DFT results

With r²SCAN, we obtain for Sc$_{8}$Ge$_{3}$Te$_{4}$S (space group R$\bar{3}$m, No. 166) a DOS(E$_{F}$) of 0.33 per eV per atom. With r2SCAN+rVV10, we obtain for Ir$_{2}$RuLa$_{6}$Cl$_{3}$ (space group C2/m, No. 12) a DOS(E$_{F}$) of 0.36 per eV per atom. Calculations on Mn$_{12}$Sc (space group I$\bar{4}$m2, No. 119) with r²SCAN yield a DOS(E$_{F}$) of 0.34 per eV per atom. With r²SCAN, we obtain for AlGa$_{2}$Sc (space group P4/mmm, No. 123) a DOS(E$_{F}$) of 0.37 per eV per atom. With r²SCAN, we obtain for Sn$_{6}$Au$_{3}$La$_{2}$ (space group Cmcm, No. 63) a DOS(E$_{F}$) of 0.39 per eV per atom. With r²SCAN, we obtain for MnRuGe4 (space group I4/mcm) a DOS(E$_{F}$) of 0.087 per eV per atom. With r²SCAN, we obtain for Au$_{4}$AgHf (space group C2/m, No. 12) a DOS(E$_{F}$) of 0.48 per eV per atom. With r²SCAN, we obtain for InOs$_{2}$Pa$_{2}$ (space group P4/mbm, No. 127) a DOS(E$_{F}$) of 0.85 per eV per atom. Calculations on SnZrRu$_{2}$ (space group P4/mmm, No. 123) with r²SCAN yield a DOS(E$_{F}$) of 0.095 per eV per atom. Calculations on NbTa$_{4}$Hf (space group P$\bar{3}$m1, No. 164) with r²SCAN yield a DOS(E$_{F}$) of 1.38 per eV per atom. With r²SCAN, we obtain for Al$_{5}$Zn$_{12}$Sr$_{2}$ (space group R$\bar{3}$m, No. 166) a DOS(E$_{F}$) of 0.23 per eV per atom. Calculations on HfPTe (space group Immm, No. 71) with r²SCAN yield a DOS(E$_{F}$) of 0.073 per eV per atom.